crystal & symmetry & method & remark & calculated band gap [eV] \\
\hline
Cs2BeTe2 & Ibam & HSE06 & - & 3.25 \\
BaEr2Te4 & Pnma & r2SCAN+rVV10 & 4f levels left out & 1.03 \\